Calculations on As$_4$Nb$_2$O$_{20}$WZr [I4] with r²SCAN+rVV10 yield a bulk modulus of 70 GPa. With DFT-PBEsol, we obtain for CuGeP$_2$ [I$\bar{4}$2d] (remark: without LO-TO splitting) a top optical phonon of 357 cm⁻¹.